We ran r2SCAN+rVV10 on K$_8$Sb$_2$Te (Immm, orthorhombic) and found that its unit cell volume (Z = 2) is 861.5 Å³. We ran DFT-HSE06 on Rb$_4$Li$_4$TeSe$_3$ (I4mm, tetragonal) and found that its unit cell volume is 675.6 Å³ and its number of atoms in the cell is 24. When CsPuRuO$_6$ (Imma, orthorhombic) is calculated with r2SCAN+U, the unit cell volume is 592.2 Å³, the number of formula units Z is 4 and the volume per atom is 16.45 Å³. We ran r2SCAN+U on Ra$_2$Fe$_2$O$_5$ (I4/mmm, tetragonal) and found that its unit cell volume is 275.6 Å³, its number of formula units Z is 2 and its volume per atom is 15.31 Å³. We ran DFT-r2SCAN on ScPS (P4/nmm, tetragonal) and found that its unit cell volume (6 atoms) is 99.62 Å³ and its volume per atom is 16.60 Å³. We ran DFT-r2SCAN on LiSrSb (Pnma) and found that its unit cell volume is 330.4 Å³ and its number of formula units Z is 4. When In$_3$Al$_3$Sb$_2$PAs$_3$ (P31m, trigonal) is calculated with DFT-PBEsol, the unit cell volume is 322.9 Å³ and the number of atoms in the cell is 12. We ran PBE0 on orthorhombic CuGeO3 (Pmma) and found that its unit cell volume is 130.7 Å³, its number of atoms in the cell is 10 and its volume per atom is 13.07 Å³. We ran DFT-HSE06 on Al$_3$GaPAs$_2$Sb (P1, triclinic) and found that its unit cell volume is 189.8 Å³ and its number of atoms in the cell is 8. When CsCl-type CaPd (Pm-3m, cubic) is calculated with DFT-r2SCAN, the unit cell volume is 43.14 Å³, the number of atoms in the cell is 2 and the volume per atom is 21.57 Å³. We ran DFT-HSE06 on Ta4IrCu3 (Pmmm) and found that its unit cell volume is 121.1 Å³ and its number of atoms in the cell is 8. We ran r2SCAN+rVV10+SOC on potassium hydrogen fluoride (R-3m, rhombohedral) and found that its unit cell volume (hexagonal axes, Z = 3) is 200.0 Å³ and its volume per atom is 16.67 Å³. When 9R Li (R-3m) is calculated with BLYP, the unit cell volume (hexagonal axes) is 175.7 Å³ and the number of atoms in the cell is 9. When BaSrZr$_2$O$_6$ (P4/mmm, tetragonal) is calculated with DFT-PBEsol, the unit cell volume (10 atoms) is 143.7 Å³. When Mg$_4$Cd$_2$TeSe$_5$ (P1, triclinic) is calculated with SevenNet-0 (machine-learned potential), the unit cell volume (12 atoms) is 347.0 Å³. We ran DFT-r2SCAN on CoNiBe6 (P4/mmm) and found that its unit cell volume is 66.64 Å³, its number of atoms in the cell is 8 and its volume per atom is 8.330 Å³. When ThPS (P4/nmm) is calculated with DFT-r2SCAN, the unit cell volume (Z = 2) is 129.7 Å³. We ran revPBE on anatase-type zirconium oxide and found that its unit cell volume is 175.9 Å³ and its number of formula units Z is 4. When lithium zinc phosphide (Cmc2$_1$, orthorhombic) is calculated with DFT-PBEsol, the unit cell volume (12 atoms) is 175.9 Å³. We ran SevenNet-l3i5 (machine-learned potential) on In2Ga3As5 (R3m) and found that its unit cell volume (hexagonal axes) is 783.4 Å³ and its number of formula units Z is 3. We ran DFT-r2SCAN on TaNbIr5Zn2 (C2/m) and found that its unit cell volume (Z = 16) is 2128 Å³ and its volume per atom is 14.78 Å³. We ran DFT-PBEsol on Ru$_2$PdAl$_2$ (Fmm2, orthorhombic) and found that its unit cell volume is 270.9 Å³ and its number of atoms in the cell is 20. We ran HISS on Hf$_3$Al$_4$B$_2$ (R32, rhombohedral) and found that its unit cell volume (hexagonal axes) is 405.8 Å³ and its number of formula units Z is 3. We ran r2SCAN+rVV10 on Cd3TeSeS (P3m1) and found that its unit cell volume (Z = 1) is 175.0 Å³.